Calculated properties

[HSE06] uranium nitride bromide [P4/nmm]: largest on-site spin moment = 1.559 Bohr magnetons
[r²SCAN] intermetallic MnAu₁₂In₃ [P4/mmm]: atomic volume = 18.1 Å3/atom